TiPdIn (Cmcm, no. 63), with the lattice vectors of HfPdIn by PBEsol+DMFT -> electronic heat capacity coefficient γ 10.536 mJ/(mol K²)
PtCu$_{2}$Te$_{6}$ (P$\bar{3}$1m, no. 162) by PBEsol+DMFT -> electronic heat capacity coefficient γ 9.549 mJ/(mol K²)
Cr3Si-type Nb$_{3}$Rh by PBEsol+DMFT -> electronic heat capacity coefficient γ 9.048 mJ/(mol K²)
MgWCo4Ga2 (P4/mmm) by PBEsol+DMFT -> electronic heat capacity coefficient γ 52.216 mJ/(mol K²)
Pt$_{4}$NiCu$_{5}$ (P4/mmm, no. 123), with the lattice vectors of Pt$_{4}$AuCu$_{5}$ by PBEsol+DMFT -> electronic heat capacity coefficient γ 28.41 mJ/(mol K²)
Fe$_{3}$GaAl$_{2}$ (P4/mmm, no. 123), (001) in-plane biaxial strain of -3.6%, no out-of-plane cell relaxation by PBEsol+DMFT -> electronic heat capacity coefficient γ 30.078 mJ/(mol K²)
HfTiGe (P4/nmm), +3% biaxial strain in the (110) plane by PBEsol+DMFT -> electronic heat capacity coefficient γ 6.765 mJ/(mol K²)
PtNi$_{5}$ (P$\bar{3}$m1, no. 164) by PBEsol+DMFT -> electronic heat capacity coefficient γ 127.92 mJ/(mol K²)
Mo$_{3}$ZrSe$_{8}$ (P$\bar{3}$m1, no. 164), with the lattice vectors of Hf$_{3}$ZrSe$_{8}$ by PBEsol+DMFT -> electronic heat capacity coefficient γ 28.61 mJ/(mol K²)
SnTiSe2Te2 (P3m1) by PBEsol+DMFT -> electronic heat capacity coefficient γ 4.350 mJ/(mol K²)
Ti3Al (P63/mmc), +5.4% shear strain between [1-100] and [0001] by PBEsol+DMFT -> electronic heat capacity coefficient γ 7.284 mJ/(mol K²)
Nb$_{2}$W$_{5}$ (R$\bar{3}$m, no. 166) by PBEsol+DMFT -> electronic heat capacity coefficient γ 7.168 mJ/(mol K²)
CaNi$_{2}$Sb$_{2}$O$_{4}$Se$_{2}$ (I4/mmm, no. 139), uniaxial strain ∥ [110]: -1.2% by PBEsol+DMFT -> electronic heat capacity coefficient γ 14.44 mJ/(mol K²)
Ta2Fe3Co, (10-10) film, about 12 Å thick (on the ordered crystal's own axes) by PBEsol+DMFT -> electronic heat capacity coefficient γ 46.650 mJ/(mol K²)
Mo$_{4}$W$_{2}$Si$_{3}$ (C2, no. 5) by PBEsol+DMFT -> electronic heat capacity coefficient γ 9.072 mJ/(mol K²)
D019 Fe$_{3}$Ga (P6$_{3}$/mmc, no. 194) by PBEsol+DMFT -> electronic heat capacity coefficient γ 82.48 mJ/(mol K²)